Calculated properties

K3Na2TeO6 in C2/m
functional: r2SCAN meta-GGA
formation enthalpy: -1.52 eV/atom

C16H16Cl2N4O6 in P-1
functional: r²SCAN+rVV10
shear modulus of elasticity: 6.2 GPa
Young's modulus: 16.4 GPa
transverse contraction ratio: 0.33
mass density: 1.58 g/cm^3
bulk modulus (K): 14.2 GPa
universal anisotropy index A^U: 3.5

Na2TcBr6 in P2_1/c, no. 14
functional: HSE06 hybrid DFT
calculated bandgap energy: 2.73 eV

TiCuAl2 in P4/mmm
functional: EAM (force field)
remark: doubtful: it relaxed to a cell whose proportions differ from the given one's by over 8%; without LO-TO splitting
highest-frequency Γ mode without LO–TO splitting: 301 cm-1

Y3Pd4As4 in Immm, no. 71
functional: r2SCAN meta-GGA
formation enthalpy: -1.12 eV/atom

La2Pd12As7 in P-3
functional: r2SCAN meta-GGA
D(EF): 0.45 per eV per atom

C9H5N3 in P2_1/c, no. 14, Si-for-N substitution, position 4e, fractional coordinates 0.38, 0.04, 0.66, with the crystal's decomposition phases as atomic reservoirs
functional: r²SCAN+rVV10 with HSE06 band edges
defect formation energy of the +2 charge state for EF at the valence band edge: 4.36 eV
defect formation energy of the +1 charge state for EF at the valence band edge: 3.79 eV
defect formation energy of the 0 charge state for EF at the valence band edge: 4.56 eV
defect formation energy of the -1 charge state for EF at the valence band edge: 7.76 eV

Pt2CrTiO6 in Pm, no. 6
functional: r²SCAN+U
V/N: 10.8 A^3/atom

Mg3TeO6 in R-3, Sb on Te's site, site 3a at 0 0 0
functional: r²SCAN with HSE06 band edges
remark: further charges may be stable
(0/-) defect level above the top of the valence band: 1.51 eV
(0/-) defect level below the bottom of the conduction band: 3.59 eV

KBiIF3 in C2/m
functional: r²SCAN + spin-orbit coupling
spin splitting ΔEVB: 0.00 meV
valence-band linear Rashba/Dresselhaus spin-splitting coefficient: 0.00 eV Å
conduction-band spin splitting: 0.00 meV
SOC-induced spin-splitting parameter α (conduction band): 0.00 eV Å

8H-zinc sulfide in P6_3mc, no. 186, Cl-for-S substitution, 2b site (1/3, 2/3, 0.84), under the growth conditions most favorable for the defect
functional: r²SCAN with HSE06 band edges
E_form (EF at midgap): 0.26 eV

Y4GeSiC in Cmcm
functional: r2SCAN meta-GGA
occupied Si 3p band centre relative to EF: -1.92 eV
2p-projected electron count per C site in the occupied bands: 3.3
occupied C 2p band centre relative to EF: -2.40 eV

RbAuO2 in Cmcm, no. 63, 300 K
functional: r2SCAN meta-GGA
ω at 50% κph accumulation (100 nm grains): 130 cm-1
ω at 90% κph accumulation (100 nm grains): 249 cm-1

calcium pyroantimonate (Ca2Sb2O7) in Imma, no. 74, Ca vacancy, 4c site (0.25, 0.25, 0.25), most favorable growth conditions for this defect
functional: r²SCAN with HSE06 band edges
E_form (EF at midgap): 2.94 eV

PtTiNb2S8 in P3m1, no. 156
functional: rVV10
DOS near EF (about ±0.4 eV): 0.412 states/eV per atom

As2Te3 (001) [C2/m]/Bi2Te3 (0001) [R-3m] junction
functional: r²SCAN+rVV10
interface separation energy: 0.293 J/m2
shortest interfacial contact distance: 3.36 Å

YV6W in P2_1/m, no. 11
functional: r2SCAN meta-GGA
remark: the magnetic order is undecided
largest atomic magnetic moment: 1.92 Bohr magnetons
saturation magnetisation μ_0M_s: 0.11 T
Fermi-level spin polarization magnitude: 4 %

stannite Cu2CdSnTe4, (001) slab, terminated by a half-occupied layer of Cu, with 2 Te beneath, from the bulk band edges
functional: HSE06 hybrid DFT
valence band maximum below the vacuum level: 4.98 eV

Bi4MnS7 in C2/m
functional: r²SCAN shifted to the HSE06 gap
index of refraction at 589 nm for light polarized 28° from the c-axis: 3.54
refractive index at 589 nm in a direction 14° from the a axis: 3.99
refractive index at 589 nm for light polarized along b: 4.15

VNi4Ge in C2/m
functional: r2SCAN meta-GGA
average net Bader charge per V atom: 1.11 e
average net Bader charge per Ni atom: -0.27 e
average net Bader charge per Ge atom: -0.02 e

Ni (111) in contact with Nb2O5 (100) (B-type pentoxide type)
functional: r²SCAN+rVV10
remark: this method failed a lab check: a work of adhesion's change between two substrates
work of interfacial separation per unit area: 1.21 J/m2
min(W_sep, 2γ_metal): 1.21 J/m2
wetting angle θ: 121 deg

FeCoSi2 in P4/mmm, no. 123
functional: r2SCAN meta-GGA
lowest optical-branch frequency at the BZ center (negative for an imaginary mode): 184.4 cm-1

YAu2ZnAl2 in P-3m1, no. 164
functional: r2SCAN meta-GGA
real dielectric function ε1(633 nm): -8.0
optical dielectric constant (imaginary part, 633 nm): 16

K3TaBr8 in P6_3mc, no. 186
functional: r²SCAN+rVV10
energy above the ground-state hull: 48 meV atom⁻¹
energy of cohesion: 3.39 eV/atom
mass density: 3.99 g/cm^3
formation energy with SOC: -1.479 eV/atom

MgCd2ZnTe4 in I-4, (001) surface, ending in Mg (out of MgCd) over 2 Te, from the bulk band edges
functional: r²SCAN+rVV10
valence band maximum below the vacuum level: 6.53 eV

CaPuTiO6 in P-31c, no. 163
functional: r2SCAN meta-GGA
calculated bandgap energy: 0.77 eV

Y2RhPd in P4/mmm, no. 123
functional: r2SCAN meta-GGA
Y 4d projected DOS at the Fermi level (states/eV per Y atom): 0.47
Rh 4d projected DOS at the Fermi level (states/eV per Rh atom): 0.36
Pd 4d projected DOS at the Fermi level (states/eV per Pd atom): 0.17

h-boron nitride, +3% shear deformation between [1-100] and [0001]
functional: rVV10
energy relative to the unstrained structure: 0.125 meV atom⁻¹
τ: 0.144 GPa

LaCu2InSi in P4/nmm, no. 129
functional: r2SCAN meta-GGA
real dielectric function ε1(633 nm): 2.0
optical dielectric constant (imaginary part, 633 nm): 16

MnCr2SbO8 in Cmmm
functional: r²SCAN+U
R at λ = 450 nm: 23 %
R at λ = 550 nm: 20 %
R at λ = 633 nm: 18 %
R at λ = 650 nm: 17 %

GeSc2Te4 in R3m, no. 160
functional: r²SCAN+rVV10
lowest optical-branch frequency at the BZ center (negative for an imaginary mode): 29.26 cm-1

HfPd7Sb2 in I4/mmm
functional: r2SCAN meta-GGA
ħω_p (intraband, unscreened): 3.20 eV
minimum unscreened plasma energy over polarizations: 3.09 eV
solar absorptivity of the opaque material: 42 %
fraction of daylight transmitted by a 10-nm-thick film: 16 %
width of the hyperbolic frequency range: 0.00 eV
mean imaginary part of the interband dielectric function from 800 to 2500 nm: 34